Calculated properties

Formula; Space group; Theory; Remark; Result
Gd2C; R-3m; PBEsol; -; "elastic stiffness constant C12 37.08 GPa; elastic stiffness constant C13 21.14 GPa; elastic stiffness constant C33 69.23 GPa; elastic stiffness constant C44 10.55 GPa; largest local spin magnetic moment μ_spin 7.077 μB; Voigt-Reuss-Hill Poisson ratio ν_VRH 0.297"
TiFe2Cd; P4/mmm; PBEsol; doubtful; "elastic stiffness constant C12 91.13 GPa; elastic stiffness constant C13 145.8 GPa; elastic stiffness constant C33 191.1 GPa; elastic stiffness constant C44 125.1 GPa; largest local spin magnetic moment μ_spin 1.472 μB; E_MAE (easy axis > 0) 0.122 meV atom⁻¹"